According to r2SCAN with HSE06 band edges, zirconium at the dysprosium position in A-type Dy2O3 has a unpaired electrons outside 4f shells (charge +1) of 0.00, a unpaired electrons outside 4f shells (charge 0) of 1 and a unpaired electrons outside 4f shells (charge -1) of 0.00. According to r2SCAN with HSE06 band edges, Er on Ba's site in BaAlNbO5 [C2/c] (remark: further charges may be stable) has a unpaired electrons outside 4f shells (charge +1) of 0.00 and a unpaired electrons outside 4f shells (charge 0) of 1.